With DFT (PBEsol), we obtain for Mg3Zn2SSe4 in C2, No. 5 a volume of the conventional unit cell of 477.4 Å³ and a number of atoms in the cell of 20.

Calculations on full-Heusler Co2FeSi with LAK yield a volume of the conventional unit cell of 182.5 Å³ and a number of formula units Z of 4.

With PET-OMat-S (machine-learned potential), we obtain for Ba4Pd8PN3Sb4 in I4mm, No. 107 a volume of the conventional unit cell of 881.9 Å³ and a number of formula units Z of 2.

With r2SCAN meta-GGA, we obtain for Ag2ZnF8 in P21/c a volume of the conventional unit cell (Z = 2) of 295.0 Å³.

With PET-OMat-S (machine-learned potential), we obtain for La6RhCo2 in P-31m a volume of the conventional unit cell (9 atoms) of 288.5 Å³.

Calculations on PbZn2SnS4 in Pmmm, No. 47 with r2SCAN meta-GGA yield a volume of the conventional unit cell of 168.3 Å³ and a number of atoms in the cell of 8.

With rVV10, we obtain for Ti2TaNi in P4/mmm, No. 123 a volume of the conventional unit cell of 63.59 Å³ and a number of atoms in the cell of 4.

Calculations on Bi6O8S in R-3, No. 148 with r2SCAN meta-GGA yield a volume of the conventional unit cell (hexagonal axes, 45 atoms) of 841.1 Å³.

With rev-vdW-DF2, we obtain for β-SnSe in Cmcm a volume of the conventional unit cell (Z = 4) of 214.8 Å³ and a volume per atom of 26.85 Å³.

Calculations on RuCo3Al4 in P4/mmm with vdW-DF-cx yield a volume of the conventional unit cell (8 atoms) of 96.13 Å³.

Calculations on WPdGe2 in P2_1, No. 4 with DFT-LDA yield a volume of the conventional unit cell of 120.3 Å³ and a number of atoms in the cell of 8.

Calculations on NbSiC2 in P-4m2, No. 115 with DFT-LDA yield a volume of the conventional unit cell (Z = 1) of 47.87 Å³.

Calculations on B1 TiC with vdW-DF-cx yield a volume of the conventional unit cell (Z = 4) of 80.25 Å³.

With SevenNet-l3i5 (machine-learned potential), we obtain for GaAlO3 in R-3, No. 148 a volume of the conventional unit cell (hexagonal axes, 30 atoms) of 281.7 Å³.

Calculations on Cd4Mg2SeTe5 in Cm with r2SCAN meta-GGA yield a volume of the conventional unit cell (Z = 2) of 803.4 Å³.

Calculations on bixbyite-type Tl2O3 with SCAN yield a volume of the conventional unit cell of 1191 Å³, a number of atoms in the cell of 80 and a volume per atom of 14.89 Å³.

With HSE06 hybrid DFT, we obtain for BaZrO3 in R-3, No. 148 a volume of the conventional unit cell (hexagonal axes) of 489.4 Å³ and a number of atoms in the cell of 30.

With rVV10, we obtain for VPt3S3Se5 in P3m1 a volume of the conventional unit cell of 250.6 Å³ and a number of atoms in the cell of 12.

Calculations on Mg2PtCu in P4/mmm, No. 123 with r2SCAN meta-GGA yield a volume of the conventional unit cell of 61.41 Å³, a number of formula units Z of 1 and a volume per atom of 15.35 Å³.

With DFT-LDA, we obtain for Sn3GeSe8 in P-3m1, No. 164 a volume of the conventional unit cell of 289.6 Å³ and a number of atoms in the cell of 12.

With DFT (PBEsol), we obtain for In2Al5GaAs8 in Imm2, No. 44 a volume of the conventional unit cell of 772.9 Å³, a number of formula units Z of 2 and a volume per atom of 24.15 Å³.

With r2SCAN meta-GGA, we obtain for LiV2O4 in Fd-3m, No. 227 a volume of the conventional unit cell of 553.3 Å³, a number of atoms in the cell of 56 and a volume per atom of 9.880 Å³.

Calculations on BaFeNiP2 in F222, No. 22 with r2SCAN meta-GGA yield a volume of the conventional unit cell (20 atoms) of 372.6 Å³.

With r2SCAN meta-GGA, we obtain for Ge2BSb in I-42d a volume of the conventional unit cell (16 atoms) of 322.4 Å³.